r2SCAN+rVV10 run on SnTe (R3m) finished: F_vib(50 K) = 13 meV/atom, F_vib(100 K) = 3 meV/atom, F_vib(200 K) = -31 meV/atom, F_vib(298 K) = -78 meV/atom, F_vib(600 K) = -266 meV/atom, F_vib(1000 K) = -576 meV/atom
r2SCAN+rVV10 shifted to the HSE06 gap run on PbI2 (P63mc) finished: long-wavelength refractive index = 2.46, optical dielectric constant = 6.06, n at 589 nm = 2.66, Δn(λ → ∞) = 0.041, optical birefringence at 589 nm = 0.059, Abbe value = 9.7; vs measured: PbI2 (2H, P-3m1): electronic permittivity 6.1 (in the basal plane); PbI2 (P-3m1): refractive index 2.7
r2SCAN meta-GGA run on ScZr3Ti2 (P-62m) finished: volume-normalized absorption cross section of a small nanosphere in water (400–700 nm) = 13 μm²/μm³, volume-normalized absorption cross section of a small nanosphere in water (700–1350 nm) = 3.9 μm²/μm³
r2SCAN+rVV10 run on AgAl3As2Te2 (P-4m2) finished: theoretical bandgap energy = 1.1 eV
HSE06 hybrid DFT run on GdPtF7 (P21/c) finished: theoretical min. direct gap = 4.68 eV, theoretical band gap including spin-orbit coupling = 4.48 eV
r2SCAN+rVV10 run on Ba4AsPCl2 (P2/m) finished: average Bader volume of Ba = 29.9 Å^3, average Bader volume of As = 45.9 Å^3, average Bader volume of P = 43.6 Å^3, average Bader volume of Cl = 36.7 Å^3
r2SCAN+rVV10 run on La6CuSb2 (P-62m) (remark: metallic, and in good metals electrons carry most of the heat) finished: Pugh's ratio B/G = 1.95, longitudinal wave velocity = 3.41 km/s, shear-wave speed c_s = 1.89 km/s, average elastic wave velocity v_m = 2.10 km/s, θ_Debye = 198 K, minimum lattice thermal conductivity = 0.40 W/(m K)
r2SCAN+U run on ScUO4 (P21/c) finished: effective electron mass at 4° to the ab-plane normal = 1.8 m_e, b-axis electron effective mass = 2.9 m_e, m_e* at 4° from a = 6.1 m_e
r2SCAN+rVV10 run on NbOBr3 (P-421m), at 300 K finished: a-axis lattice thermal conductivity = 0.44 W/(m K), κ_L,b = 0.44 W/(m K), κ_L,c = 5.5 W/(m K)
r2SCAN and r2SCAN+rVV10 run on Ba4As2Te (I41/amd) (remark: has imaginary modes) finished: optical dielectric constant = 6.42, refractive index = 2.53, birefringence Δn = 0.129, below-gap reflectance = 0.188, electronic polarizability = 45.9 Å³ per formula unit, maximum polar LO phonon wavenumber = 181 1/cm
r2SCAN meta-GGA run on Sr4In5La (P4/mmm) finished: D(E) averaged from about 0.2 eV below to about 0.2 eV above E_F = 0.533 states/eV per atom
r2SCAN+rVV10 run on Cs2MgCrS4 (Fddd) finished: electron density-of-states effective mass = 7.4 m_e, conduction-band effective DOS at room temperature = 5e+20 cm⁻³, energy separation to the next conduction band of the same spin = 0.00 eV, effective hole mass = 16 m_e, effective hole mass for density of states calculations = 9.7 m_e, N_v at room temperature = 7.6e+20 cm⁻³